We ran PBE+U on MnZnGeO4 (space group Pnma) and found that its volume of the unit cell is 342.7 Å³ and its number of formula units Z is 4.

We ran SevenNet-0 (machine-learned potential) on La5In (space group P4/mmm) (remark: doubtful: it relaxed to a cell whose proportions differ from the given one's by over 8%) and found that its volume of the unit cell (6 atoms) is 211.8 Å³.

We ran HISS on BiCd2YO6 (space group No. 146) and found that its volume of the unit cell (hexagonal axes) is 406.8 Å³ and its number of atoms in the cell is 30.

We ran DFT-PBEsol on AlSb3Nb4O16 (space group P1) (remark: doubtful: the cell isn't fully relaxed) and found that its volume of the unit cell is 321.1 Å³, its number of formula units Z is 1 and its volume per atom is 13.38 Å³.

When indium monoselenide (InSe) (space group No. 59) is calculated with r2SCAN+rVV10, the volume of the unit cell (Z = 6) is 328.9 Å³.

When ZnAg2SiO4 (space group No. 82) is calculated with DFT-r2SCAN, the volume of the unit cell (Z = 2) is 206.6 Å³.

We ran DFT-PBE on Cs2KLuCl6 (space group Fm-3m) and found that its volume of the unit cell is 1424 Å³ and its number of atoms in the cell is 40.

We ran DFT-r2SCAN on orthorhombic holmium orthoferrite and found that its volume of the unit cell is 221.4 Å³ and its number of atoms in the cell is 20.

When phosphorus oxynitride (PON) (space group No. 9) is calculated with DFT-HSE06, the volume of the unit cell is 153.2 Å³, the number of formula units Z is 4 and the volume per atom is 12.77 Å³.

When PtPr (space group No. 62) is calculated with MACE-MPA-0 (a learned potential that was trained on PBE), at its own relaxed structure and not DFT's, the volume of the unit cell is 199.0 Å³ and the number of formula units Z is 4.

When In2NiFeCo2Zr4 (space group No. 38) is calculated with DFT-PBEsol, the volume of the unit cell is 330.2 Å³ and the number of formula units Z is 2.

We ran DFT-r2SCAN on Zr2TcCo (space group Fm-3m) and found that its volume of the unit cell (16 atoms) is 273.1 Å³.

We ran DFT-r2SCAN on Ti2SiGe (space group No. 65) and found that its volume of the unit cell is 121.7 Å³ and its number of formula units Z is 2.

When In2GaP2Sb (space group I4mm) is calculated with DFT (LDA), the volume of the unit cell is 256.9 Å³ and the number of atoms in the cell is 12.

We ran PET-OMAD-S (machine-learned potential) on WHfS5 (space group No. 107) and found that its volume of the unit cell (14 atoms) is 474.3 Å³.

When MgCoCu2 (space group P-42m) is calculated with DFT-PBE, the volume of the unit cell (16 atoms) is 211.2 Å³.